DFT results

[DFT (r2SCAN)] hollandite-type KRu4O8: calculated energy band gap = 0.00 eV
[DFT (r2SCAN)] rhombohedral TiMo4 intermetallic (space group R-3m): plasma frequency = 5.69 eV, r.m.s. Fermi speed = 6.52 ×10⁵ m/s, ρλ = 10.6 ×10⁻¹⁶ Ω m², minimum plasma frequency = 4.75 eV, maximum plasma frequency = 6.10 eV, best-axis ρλ = 9.36 ×10⁻¹⁶ Ω m²
[DFT (r2SCAN)] trigonal silver titanium fluoride Ag2TiF8 (space group P-3m1): electron effective mass in the ab plane = 14 m0, electron effective mass along c = 0.37 m0
[hybrid DFT (HSE06)] orthorhombic strontium indium sulfide SrIn4S7 (space group Pmmn): calculated lowest direct bandgap = 2.83 eV, calculated SOC-corrected band gap = 2.46 eV
[r²SCAN+rVV10] tetragonal PdMo(NH3)4O4 (space group I41/amd): electron effective mass in the ab plane = 0.93 m0, electron effective mass along c = 12 m0
[DFT (r2SCAN)] triclinic francium potassium gadolinium fluoride Fr2KGdF6 (space group P-1), 155Gd Mössbauer spectrum: isomer shift δ at the Gd site referred to a source embedded in SmPd3 = 0.54 mm/s, quadrupolar coupling constant at the Gd nucleus = 0.05 mm/s, Vzz at the Gd nucleus = 0.12 ×10²¹ V/m², Gd quadrupolar asymmetry parameter ηQ = 0.22
[DFT (r2SCAN)] BiTi8O7 (space group Cmmm), dilute Cu solute (remark: it replaces Bi): enthalpy of dissolution per solute atom at saturation = -0.80 eV, volume difference relative to the pure host = -11.0 Å³ per solute atom
[DFT (r2SCAN)] cubic Ba3Pd4Zn4 intermetallic (space group I-43m): formation energy = -0.52 eV per atom